[r²SCAN] Cu4InGe (copper indium germanide) (#216): main component V_zz of the EFG tensor at Cu = -6.65 ×10²¹ V/m², copper electric field gradient (EFG) asymmetry parameter = 0.00, Cu quadrupolar coupling constant C_Q (absolute value) = 35.4 MHz, frequency of the uppermost Cu NQR line = 17.7 MHz, main component V_zz of the EFG tensor at In = 0.00 ×10²¹ V/m², main component V_zz of the EFG tensor at Ge = 0.00 ×10²¹ V/m²
[r²SCAN] intermetallic Yb3Pd2Ga9 (#71): main component V_zz of the EFG tensor at Pd = -1.62 ×10²¹ V/m², palladium electric field gradient (EFG) asymmetry parameter = 0.25, Pd quadrupolar coupling constant C_Q (absolute value) = 25.8 MHz, frequency of the uppermost Pd NQR line = 7.66 MHz
[r²SCAN] intermetallic NbRhIrGa (#119): main component V_zz of the EFG tensor at Ga = 2.92 ×10²¹ V/m², gallium electric field gradient (EFG) asymmetry parameter = 0.00, Ga quadrupolar coupling constant C_Q (absolute value) = 12.1 MHz, frequency of the uppermost Ga NQR line = 6.03 MHz
[r2SCAN+rVV10] Ra4SnI4 (radium tin iodide) (#12): main component V_zz of the EFG tensor at Sn = 2.21 ×10²¹ V/m², tin electric field gradient (EFG) asymmetry parameter = 0.78
[r²SCAN] intermetallic Ti2Fe4GaAl (#123): main component V_zz of the EFG tensor at Fe = -2.47 ×10²¹ V/m², iron electric field gradient (EFG) asymmetry parameter = 0.92, main component V_zz of the EFG tensor at Ga = 0.37 ×10²¹ V/m², gallium electric field gradient (EFG) asymmetry parameter = 0.79, Ga quadrupolar coupling constant C_Q (absolute value) = 1.54 MHz, frequency of the uppermost Ga NQR line = 0.849 MHz
[r2SCAN+rVV10] TiS5 (titanium sulfide) (#63): main component V_zz of the EFG tensor at Ti = -1.64 ×10²¹ V/m², titanium electric field gradient (EFG) asymmetry parameter = 0.47, Ti quadrupolar coupling constant C_Q (absolute value) = 9.81 MHz, frequency of the uppermost Ti NQR line = 2.05 MHz
[r²SCAN] intermetallic YPdGa (#187): main component V_zz of the EFG tensor at Ga = 11.9 ×10²¹ V/m², gallium electric field gradient (EFG) asymmetry parameter = 0.00, Ga quadrupolar coupling constant C_Q (absolute value) = 49.0 MHz, frequency of the uppermost Ga NQR line = 24.5 MHz
[r2SCAN+U] K2LiMnCO7P (#11): main component V_zz of the EFG tensor at K = 1.85 ×10²¹ V/m², potassium electric field gradient (EFG) asymmetry parameter = 0.80, K quadrupolar coupling constant C_Q (absolute value) = 2.70 MHz, frequency of the uppermost K NQR line = 1.49 MHz, main component V_zz of the EFG tensor at Li = -0.48 ×10²¹ V/m², lithium electric field gradient (EFG) asymmetry parameter = 0.40
[r²SCAN] ZrRh4Zn3 (R-3m): main component V_zz of the EFG tensor at Zr = -0.05 ×10²¹ V/m², zirconium electric field gradient (EFG) asymmetry parameter = 0.00, Zr quadrupolar coupling constant C_Q (absolute value) = 0.193 MHz, frequency of the uppermost Zr NQR line = 0.058 MHz
[r2SCAN+rVV10] Zr6RuBr15 (zirconium ruthenium bromide) (#229): main component V_zz of the EFG tensor at Zr = -4.25 ×10²¹ V/m², zirconium electric field gradient (EFG) asymmetry parameter = 0.00, Zr quadrupolar coupling constant C_Q (absolute value) = 18.1 MHz, frequency of the uppermost Zr NQR line = 5.42 MHz, main component V_zz of the EFG tensor at Ru = 0.00 ×10²¹ V/m²
[r2SCAN+rVV10] KTlZrBr6 (P-31c): main component V_zz of the EFG tensor at Zr = 0.112 ×10²¹ V/m², zirconium electric field gradient (EFG) asymmetry parameter = 0.00, Zr quadrupolar coupling constant C_Q (absolute value) = 0.475 MHz, frequency of the uppermost Zr NQR line = 0.142 MHz, main component V_zz of the EFG tensor at Br = 12.8 ×10²¹ V/m², bromine electric field gradient (EFG) asymmetry parameter = 0.72
[r2SCAN+rVV10] ZrWMoO8 (zirconium tungsten molybdenum oxide) (#156): main component V_zz of the EFG tensor at Mo = 2.57 ×10²¹ V/m², molybdenum electric field gradient (EFG) asymmetry parameter = 0.00, Mo quadrupolar coupling constant C_Q (absolute value) = 1.37 MHz, frequency of the uppermost Mo NQR line = 0.411 MHz
[r²SCAN] Sc3Ru2Ga4 (C2/m): main component V_zz of the EFG tensor at Ru = 9.72 ×10²¹ V/m², ruthenium electric field gradient (EFG) asymmetry parameter = 0.46, Ru quadrupolar coupling constant C_Q (absolute value) = 108 MHz, frequency of the uppermost Ru NQR line = 31.2 MHz
[r²SCAN] Zr4ZnSi (zirconium zinc silicide) (#124): main component V_zz of the EFG tensor at Zr = 6.64 ×10²¹ V/m², zirconium electric field gradient (EFG) asymmetry parameter = 0.03, Zr quadrupolar coupling constant C_Q (absolute value) = 28.3 MHz, frequency of the uppermost Zr NQR line = 8.48 MHz, main component V_zz of the EFG tensor at Zn = 5.06 ×10²¹ V/m², zinc electric field gradient (EFG) asymmetry parameter = 0.00
[r²SCAN] Ru5Hf2SiB2 (#127): main component V_zz of the EFG tensor at B = 0.06 ×10²¹ V/m², boron electric field gradient (EFG) asymmetry parameter = 0.79, B quadrupolar coupling constant C_Q (absolute value) = 0.054 MHz, frequency of the uppermost B NQR line = 0.030 MHz
[r²SCAN] FeIr3 (P4/mmm): main component V_zz of the EFG tensor at Fe = -1.46 ×10²¹ V/m², iron electric field gradient (EFG) asymmetry parameter = 0.00
[r2SCAN+rVV10] InCsP2S7 (#5): main component V_zz of the EFG tensor at Cs = 6.26 ×10²¹ V/m², cesium electric field gradient (EFG) asymmetry parameter = 0.56, Cs quadrupolar coupling constant C_Q (absolute value) = 0.519 MHz, frequency of the uppermost Cs NQR line = 0.108 MHz, main component V_zz of the EFG tensor at In = -2.15 ×10²¹ V/m², indium electric field gradient (EFG) asymmetry parameter = 0.72
[r²SCAN] intermetallic La5Rh2In (#140): main component V_zz of the EFG tensor at Rh = 3.42 ×10²¹ V/m², rhodium electric field gradient (EFG) asymmetry parameter = 0.57, main component V_zz of the EFG tensor at In = -5.52 ×10²¹ V/m², indium electric field gradient (EFG) asymmetry parameter = 0.00, In quadrupolar coupling constant C_Q (absolute value) = 103 MHz, frequency of the uppermost In NQR line = 17.2 MHz
[r²SCAN] CrN (P63/mmc): main component V_zz of the EFG tensor at Cr = -2.08 ×10²¹ V/m², chromium electric field gradient (EFG) asymmetry parameter = 0.45, Cr quadrupolar coupling constant C_Q (absolute value) = 7.55 MHz, frequency of the uppermost Cr NQR line = 3.90 MHz, main component V_zz of the EFG tensor at N = 0.67 ×10²¹ V/m², nitrogen electric field gradient (EFG) asymmetry parameter = 0.29
[r²SCAN] intermetallic La2NiSn (#62): main component V_zz of the EFG tensor at Ni = 11.0 ×10²¹ V/m², nickel electric field gradient (EFG) asymmetry parameter = 0.32, Ni quadrupolar coupling constant C_Q (absolute value) = 43.0 MHz, frequency of the uppermost Ni NQR line = 21.8 MHz, main component V_zz of the EFG tensor at Sn = 2.71 ×10²¹ V/m², tin electric field gradient (EFG) asymmetry parameter = 0.31
[r²SCAN] Ba2PdAl2 (R-3m): main component V_zz of the EFG tensor at Ba = -5.23 ×10²¹ V/m², barium electric field gradient (EFG) asymmetry parameter = 0.00, Ba quadrupolar coupling constant C_Q (absolute value) = 29.8 MHz, frequency of the uppermost Ba NQR line = 14.9 MHz, main component V_zz of the EFG tensor at Pd = 2.93 ×10²¹ V/m², palladium electric field gradient (EFG) asymmetry parameter = 0.00
[r²SCAN] Mn5Mo2SiB2 (#127): main component V_zz of the EFG tensor at B = -0.43 ×10²¹ V/m², boron electric field gradient (EFG) asymmetry parameter = 0.32, B quadrupolar coupling constant C_Q (absolute value) = 0.419 MHz, frequency of the uppermost B NQR line = 0.213 MHz
[r²SCAN] Mg7TiH16 (Fm-3m): main component V_zz of the EFG tensor at Ti = 0.33 ×10²¹ V/m², titanium electric field gradient (EFG) asymmetry parameter = 0.00, Ti quadrupolar coupling constant C_Q (absolute value) = 1.99 MHz, frequency of the uppermost Ti NQR line = 0.427 MHz
[r²SCAN] intermetallic Sc4Rh2CuGa (#166): main component V_zz of the EFG tensor at Rh = -0.06 ×10²¹ V/m², rhodium electric field gradient (EFG) asymmetry parameter = 0.00, main component V_zz of the EFG tensor at Cu = 0.14 ×10²¹ V/m², copper electric field gradient (EFG) asymmetry parameter = 0.00, Cu quadrupolar coupling constant C_Q (absolute value) = 0.768 MHz, frequency of the uppermost Cu NQR line = 0.384 MHz